cubic BiRh₄Mn₄Sb₃ [P4̄3m, No. 215] / WC (remark: another spin order may be lower) / total spin moment: 13.06 μB per formula unit